- monoclinic Ta3ZrMg2N6 (C2/m, No. 12): DFT (r2SCAN) calculated band gap 0.0 eV
- tetragonal In4CuAg3Te8 (P-4, No. 81): hybrid DFT (HSE06) calculated band gap 1.0 eV
- monoclinic Cd2Ge2AsP2Sb (C2, No. 5): SG4 calculated band gap 0.1 eV
- beta-TeI (C2/m, No. 12): hybrid DFT (HSE06) calculated band gap 1.3 eV [measured: band gap = 0.78 eV (β, single crystal, thermal gap from conductivity, electrical conductivity vs temperature)]